First-principles data

Compound & Space group & System & Theory & Result \\
\hline
Ag$_6$TeS$_6$ & R$\bar{3}$m, No. 166 & - & DFT-HSE06 & density of states within about 0.4 eV of the Fermi level 0.183 states/eV per atom \\
Bi$_4$SnCa$_3$ & Pmn2$_1$, No. 31 & - & r2SCAN+rVV10 & energy of formation -0.65 eV/atom \\
FeNb$_3$N & Cmcm, No. 63 & - & DFT-r2SCAN & plasma frequency 2.34 eV; rms Fermi velocity 2.10 ×10⁵ m/s; resistivity times mean free path 20.9 ×10⁻¹⁶ Ω m²; lowest plasma frequency 2.18 eV; highest plasma frequency 2.56 eV; resistivity times mean free path along best axis 17.9 ×10⁻¹⁶ Ω m² \\
Al$_3$Ga$_3$Os$_5$Ru$_4$Si$_9$ & P$\bar{1}$, No. 2 & - & DFT-PBEsol & bulk modulus 209 GPa \\
Sn$_4$Pt$_2$Ru & R$\bar{3}$m, No. 166 & - & DFT-r2SCAN & field gradient Vzz (Ru) -9.05 ×10²¹ V/m²; field gradient's asymmetry (Ru) 0.00; quadrupole coupling size (Ru) 101 MHz; highest NQR line (Ru) 30.2 MHz \\
HfZrO$_4$(110) [P$\bar{1}$] [baddeleyite (110)]/ZrO$_2$(110) [P2$_1$/c] & - & - & r2SCAN+rVV10 & work of separation 3.47 J/m²; shortest distance across 2.05 Å; interface dipole 0.05 eV \\
μ-Fe$_6$Ta$_7$ & - & - & DFT-r2SCAN & rms displacement along one axis at 0 K (Ta) 0.029 Å; rms displacement along one axis at 0 K (Fe) 0.038 Å \\
GaNi$_3$Ca$_2$Ge$_4$ & P$\bar{4}$m2, No. 115 & - & DFT-r2SCAN & interband ε2 (3 eV) 10; interband ε2 (5 eV) 8.1 \\
Si$_4$As$_2$O$_{11}$ & P1, No. 1 & - & DFT-r2SCAN & shear modulus 18 GPa; Young's modulus 42 GPa \\
Bi$_2$Y$_2$O$_7$ & Fd$\bar{3}$m, No. 227 & - & DFT-r2SCAN & magnetisation 0.058 T; spin polarisation at Fermi level 52 % \\
CdSrOS & P6$_3$mc, No. 186 & at 300 K & DFT-r2SCAN & median free path (heat carriers) 23 nm; median speed (heat carriers) 2.3 km/s; median lifetime (heat carriers) 10 ps \\
Mn$_5$GePo$_3$ & P4/nmm, No. 129 & - & r2SCAN+rVV10 & density 6.94 g/cm³; energy above competing phases 29 meV/atom; cohesive energy 3.45 eV/atom \\